Calculated properties

Compound & Functional & Unrelaxed work of separation [J/m²] & Spacing [Å] & Work function of the contact [eV] & Change of vacuum level on adding the sheet [eV] \\
\hline
Rh(100) contact to 1L-MoSSe (S side down) & r2SCAN+rVV10 & 1.986 & 2.037 & 5.197 & -0.833 \\